First-principles data

| Formula | Symmetry | Theory | Distance to the next valence band [eV] |
|---|---|---|---|
| Sr2OsH6 | Fm-3m | DFT-r2SCAN | 0.00 |
| Cs3Mg2Br5Cl2 | I4/mmm | r2SCAN+rVV10 | 0.00 |
| C10H11NO4S | No. 2 | r2SCAN+rVV10 | 0.14 |
| SrZn(OH)4·H2O | No. 2 | DFT-r2SCAN | 0.00 |
| PbAlCl5 | No. 15 | r2SCAN+rVV10 | 0.77 |
| PmPdSb | No. 216 | r2SCAN+rVV10 | 0.00 |
| RbNaMoO4 | No. 11 | DFT-r2SCAN | 0.00 |
| sodium hexafluoroarsenate | No. 225 | DFT-r2SCAN | 0.00 |
| Ba5Pt2O9 | No. 150 | DFT-r2SCAN | 0.01 |
| Li2B12H12 | No. 14 | DFT-r2SCAN | 0.00 |
| LaBiO2S | No. 156 | DFT-r2SCAN | 0.37 |
| kyanite-type Al2GeO5 | - | DFT-r2SCAN | 0.07 |
| NaBaScCl6 | No. 163 | r2SCAN+rVV10 | 0.00 |
| NaPb2LaS4 | No. 139 | r2SCAN+rVV10 | 0.17 |
| Tl3PbI5 | P212121 | r2SCAN+rVV10 | 0.00 |
| C18H12ClN5 | No. 2 | r2SCAN+rVV10 | 0.00 |